Computed values

Mn3Ga2O8 in C2/m by the RPA on the spins' coupling (on r2SCAN+U's orbitals) (remark: too small to rank the orders) -> E_AFM − E_FM (RPA) -5 meV per magnetic atom
MnSeO4 in Cmcm by the RPA on the spins' coupling (on r2SCAN+U's orbitals) -> E_AFM − E_FM (RPA) -6 meV per magnetic atom